First-principles data

| Crystal | Space group | Functional | Result |
|---|---|---|---|
| Pt6Pd5Ta | Immm, #71 | DFT (r2SCAN) | cell volume V 365.0 Å³; number of atoms in the cell 24 |
| Ca4Ag4BiSb3 | Pm | DFT (r2SCAN) | unit cell volume (Z = 1) 304.3 Å³; volume per atom 25.36 Å³ |
| Hf3ZrC2 | C2/m | DFT (PBEsol) | unit-cell volume 388.5 Å³; number of formula units Z 4; volume per atom 16.19 Å³ |
| ordered YGaAl0.5In0.5N3 | P1, #1 | PET-OMAD-S (machine-learned potential) | volume of the unit cell 163.7 Å³; number of atoms in the cell 12 |